{"formula": "monoclinic Sn₃Te₂Cl₂", "sg": "C2/m", "xc": "r2SCAN+rVV10 shifted to the HSE06 gap", "refractive index at long wavelengths": 3.59, "electronic permittivity": 12.9, "refractive index at 589 nm": 4.25, "birefringence at long wavelengths": 1.324, "birefringence at 589 nm": 1.993, "onset of direct absorption at 1 per μm [eV]": 1.13}
{"formula": "trigonal ZrWMoO₈", "sg": "P3m1", "xc": "r2SCAN and r2SCAN+rVV10", "highest polar longitudinal frequency [cm-1]": 1039}